DFT results

DFT-PBEsol run on Ga3AlPBi3 (Pmm2) finished: formation enthalpy = 0.00 eV/atom
DFT-PBEsol run on Cu2ZnSiTe4 (I-4) finished: lowest zone-center optical phonon frequency (negative if imaginary) = 54.25 cm^-1
r2SCAN+rVV10 run on Li2TlAsBr6 (R-3) finished: electric field gradient Vzz at As = 0.22 ×10²¹ V/m², quadrupole asymmetry parameter for arsenic = 0.00, magnitude of CQ(As) = 1.67 MHz, highest As NQR frequency = 0.835 MHz, electric field gradient Vzz at Br = 27.5 ×10²¹ V/m², quadrupole asymmetry parameter for bromine = 0.13
DFT-r2SCAN run on Ru2TiSi (Fm-3m), (111)-oriented surface, terminated by half a layer of Ti over Ru finished: surface relaxation Δz of the outer Ti atoms (relative to the slab center, outward positive) = -0.17 angstrom
r2SCAN+SOC run on high-temperature clinoenstatite (MgSiO3) (C2/c), p-type transport finished: S at carrier concentration 1e+18 cm⁻³ and T = 300 K = 676 uV/K, S at carrier concentration 1e+19 cm⁻³ and T = 300 K = 478 uV/K, S at carrier concentration 1e+20 cm⁻³ and T = 300 K = 283 uV/K, S at carrier concentration 1e+21 cm⁻³ and T = 300 K = 109 uV/K
r2SCAN+rVV10 run on a-Sn–In–O (26.7 at.% Sn, 8 at.% In and 65.3 at.% O) (remark: a learned potential made the glass) finished: density = 6.574 g/cm³, Young's modulus E = 121.003 GPa, ⟨CN_cation⟩ = 5.866, average bond length = 2.092 angstrom, formation energy per atom (E_form) = -1.741 eV/atom
r2SCAN+U+rVV10 shifted to the HSE06 gap run on Rb2VCl3F (Immm) finished: long-wavelength refractive index = 1.64, electronic part of the relative permittivity (εel) = 2.71, 589 nm refractive index = 1.66, birefringence in the long-wavelength limit = 0.057, birefringence at 589 nm = 0.062, Abbe number = 51
DFT-r2SCAN run on Cu7GaSi2 (I4/mmm) finished: Cu 3d orbital occupancy per atom = 9.7, centre of gravity of the occupied Cu 3d states with respect to the Fermi energy = -3.59 eV, Ga 4s orbital occupancy per atom = 1.4, centre of gravity of the occupied Ga 4s states with respect to the Fermi energy = -7.13 eV, Ga 4p orbital occupancy per atom = 2.8, centre of gravity of the occupied Ga 4p states with respect to the Fermi energy = -3.82 eV